Calculated properties

Task: estimate the r²SCAN + SOC result for conduction electrons in La2YScO6 (space group P21/c, No. 14).
Answer: Seebeck coefficient (1e+18 cm⁻³ doping, 300 K) -578 uV/K, Seebeck coefficient (1e+19 cm⁻³ doping, 300 K) -380 uV/K, Seebeck coefficient (1e+20 cm⁻³ doping, 300 K) -194 uV/K and Seebeck coefficient (1e+21 cm⁻³ doping, 300 K) -66 uV/K

Q: What does r²SCAN+rVV10 give for Cs3K3CaI8 (space group R-3m, No. 166)?
A: The electric field gradient V_zz at Cs is -5.40 ×10²¹ V/m², the η_Q(Cs) is 0.28, the Cs quadrupolar coupling magnitude is 0.448 MHz, the Cs NQR frequency ν_NQR (highest line) is 0.095 MHz, the electric field gradient V_zz at K is 0.65 ×10²¹ V/m² and the η_Q(K) is 0.37.

Q: What does GW (G0W0@HSE06) give for BaHfAs2O8 (space group C2/m)?
A: The calculated energy band gap is 7.3 eV.

Task: estimate the r²SCAN with HSE06 band edges result for F(O) in Zn2WO4 (space group C2/c, No. 15) (Wyckoff site 8f, x = 0.15, y = 0.29, z = 0.68, optimal growth conditions for forming this defect) (remark: further charges may be stable).
Answer: charge-state +1 formation energy (E_F at the VB maximum) 0.12 eV, charge-state 0 formation energy (E_F at the VB maximum) 0.94 eV and charge-state -1 formation energy (E_F at the VB maximum) 1.96 eV

Q: What does DFT-r2SCAN give for half-Heusler LiZnAs (space group F-43m) (remark: signs depend on the cell's orientation)?
A: The piezoelectric charge constant (d14) is 13.2 pC/N.

Q: What does DFT-r2SCAN give for pyrite-type ZnSe2 (space group Pa-3)?
A: The wavenumber ν̃ of the most intense IR line is 123 cm^-1, the IR intensity of the most intense mode is 450 km/mol, the total IR intensity is 594 km/mol and the largest ω_LO among the polar modes is 183 cm^-1.

Task: estimate the DFT-r2SCAN result for SrMgZnN2 (space group I4mm, No. 107).
Answer: lattice parameter a 3.626 Å, c lattice constant 12.30 Å, D_calc 4.216 g/cm3 and mean NN distance 1.997 Å

Task: estimate the DFT-r2SCAN result for IrAuSn2 (space group P-3m1, No. 164).
Answer: ρ(300 K) 13 μΩ·cm